First-principles data

crystal  space group  system  functional  result
C14H14CdO8  P-1, no. 2  -  HSE06  computed Eg 3.88 eV
PtBaAs  P-6m2, no. 187  -  HSE06  mean density of states in a window of roughly ±0.2 eV centred on EF 0.447 states/eV per atom; mean carrier speed at the Fermi energy 6.248 10⁵ m/s
InTlFrCl3  Cmmm, no. 65  -  optB88-vdW  electron effective mass m* 0.56 m_e
Ba4GeN4  P-1, no. 2  -  r2SCAN  effective hole mass along a direction 13 degrees from the crystallographic b axis 1.7 m_e; effective hole mass 8° away from the [101] direction 2.9 m_e; effective hole mass 28° away from the [10−1] direction 7.1 m_e
RuCo2Mn  P4/mmm, no. 123  -  r2SCAN  real part of the dielectric function at 633 nm 1.4; dielectric loss factor ε″ at 633 nm wavelength 51
IrGaO4  I41md  -  rMS-RPBEl  mean atomic volume 10.6 Å³ per atom
SnBeSb2  I-42d, no. 122  -  HSE06 + SOC  undoped electrical conductivity over relaxation time along the a axis at 300 K 0.00099 ×10¹⁸ per Ω m s; undoped electrical conductivity over relaxation time along the a axis at 600 K 0.11 ×10¹⁸ per Ω m s; undoped electrical conductivity over relaxation time along the a axis at 900 K 0.75 ×10¹⁸ per Ω m s; intrinsic c-axis conductivity normalised by the relaxation time τ at 300 K 0.00053 ×10¹⁸ per Ω m s; intrinsic c-axis conductivity normalised by the relaxation time τ at 600 K 0.061 ×10¹⁸ per Ω m s; intrinsic c-axis conductivity normalised by the relaxation time τ at 900 K 0.40 ×10¹⁸ per Ω m s
Y2O2S  P63/mmc, no. 194  -  r2SCAN  electron effective mass for density of states calculations 1.1 m_e; conduction-band effective DOS at 300 K 2.8e+19 per cm³; splitting between the lowest and second-lowest conduction bands 0.40 eV; mh 1.3 m_e; mdh* 2.7 m_e; effective density of states for holes at T = 300 K 1.1e+20 per cm³
UPbK2Te4  P2/m, no. 10  -  r2SCAN+rVV10  formation energy -1.05 eV/atom
Zn3HgCdSe5  Imm2, no. 44  +3% biaxial strain in the (001) plane  r2SCAN  direction-averaged hole mass mh (harmonic mean) 0.229 m_e; strain energy Es 7.812 meV atom⁻¹; avg. in-plane stress (+ = tension) 1.666 GPa
GaMnF5  Immm, no. 71  -  HSE06  computed Eg 4.90 eV
Sc2Mg2Ag2CdTl  P-4m2  -  r2SCAN  formation energy -0.28 eV/atom
Al2Rh3Ba  P6/mmm, no. 191  -  r2SCAN+SOC  formation energy -0.73 eV/atom
V2ZnSrO7  P21/c, no. 14  -  r2SCAN  constant-volume specific heat capacity at 298 K 0.559 J/g·K
C8H8CuN10O4  P21/c, no. 14  -  HSE06  largest magnitude of the magnetisation integrated over one Cu-centred atomic sphere 0.76 μ_B
GeBrF  P21/m, no. 11  -  r2SCAN + SOC  spin-orbit-induced spin splitting in the valence band 0.00 meV; valence-band spin-splitting constant 0.00 eV Å; SOC-induced conduction-band spin splitting 0.00 meV; CB spin-splitting coefficient α 0.00 eV Å